{"compound": "BaSnV2O8", "space_group": "P-3", "method": "r²SCAN", "conduction-band Fröhlich electron–phonon coupling constant": 6.42, "average LO phonon energy [meV]": 44}
{"compound": "amorphous GeSbTe (atomic ratio Ge:Sb:Te = 37:14:49)", "method": "r²SCAN with HSE06's shift", "remark": "a learned potential made the glass", "refractive index (1550 nm)": 4.988}
{"compound": "SrCaSn", "space_group": "P4/nmm, tetragonal", "method": "r²SCAN", "V_zz at the Sr nucleus [×10²¹ V/m²]": 1.33, "asymmetry parameter η of the Sr EFG tensor": 0.00, "magnitude of the Sr quadrupole coupling constant [MHz]": 9.79, "highest NQR transition frequency for Sr [MHz]": 1.63, "V_zz at the Ca nucleus [×10²¹ V/m²]": 0.057, "asymmetry parameter η of the Ca EFG tensor": 0.00}
{"compound": "NaLiPb2S3", "space_group": "Cm, monoclinic", "method": "LAK", "remark": "doubtful: it includes the strain energy of another functional's geometry", "excess enthalpy over a mechanical mixture of C2/m Na2Pb2S3 and C2/m Li2Pb2S3 [meV/atom]": 15.06}
{"compound": "TaVGe", "space_group": "Pnma, orthorhombic", "method": "r²SCAN", "(ρλ)_max (worst transport axis) [×10⁻¹⁶ Ω m²]": 30.0}
{"compound": "beta-Si3N4", "system": "Ti_Si", "method": "HSE06", "total spin moment for q = 0 [Bohr magnetons]": 0, "total spin moment for q = -1 [Bohr magnetons]": 1, "total spin moment for q = -2 [Bohr magnetons]": 2}
{"compound": "CsZn2CrBr8", "space_group": "R-3", "method": "r²SCAN+U+rVV10", "density-of-states mass of conduction electrons [m0]": 8.6, "N_c at 300 K [cm^-3]": 6.3e+20, "energy separation to the next conduction band of the same spin [eV]": 0.03, "energy distance to the bottom of the conduction band of opposite spin [eV]": 1.41, "effective hole mass [m0]": 4.8, "m*_DOS,h [m0]": 8.5}
{"compound": "amorphous GeSbTeSe (atomic ratio Ge:Sb:Te:Se = 22:7:28:43)", "method": "r²SCAN with HSE06's shift", "remark": "a learned potential made the glass", "refractive index (1550 nm)": 3.180}
{"compound": "Sr2NH", "space_group": "R-3m, rhombohedral", "system": "p-type carriers", "method": "HSE06 + spin-orbit coupling", "remark": "The holes are so heavy that they may hop rather than move in bands, which the calculation assumes", "maximum PF/τ at 300 K [×10¹⁰ W/(m K² s)]": 16, "maximum PF/τ at 600 K [×10¹⁰ W/(m K² s)]": 21, "maximum PF/τ at 900 K [×10¹⁰ W/(m K² s)]": 24}
{"compound": "LaCe2GeN5", "space_group": "I4/mcm, tetragonal", "method": "r²SCAN shifted to the HSE06 gap", "calculated optical absorption onset relative to E_g [eV]": 0.17, "lowest photon energy with direct absorption coefficient α_dir ≥ 10 μm⁻¹ [eV]": 2.33, "direct absorption coefficient at 589 nm [per μm]": 2.3, "ideal solar conversion efficiency of a 0.5 micron thick PV cell without phonon-assisted absorption [%]": 20.4}
{"compound": "Cu6AgZn12", "space_group": "R-3, rhombohedral", "method": "r²SCAN", "occupation n_3d per Cu atom": 9.8, "occupied Cu 3d band center relative to the Fermi level [eV]": -3.48, "occupation n_4d per Ag atom": 9.8, "occupied Ag 4d band center relative to the Fermi level [eV]": -5.91, "occupation n_3d per Zn atom": 10, "occupied Zn 3d band center relative to the Fermi level [eV]": -7.97}
{"compound": "K6OCl4", "space_group": "R-3c, rhombohedral", "method": "r²SCAN+rVV10", "mean atomic volume [Å^3/atom]": 27.9}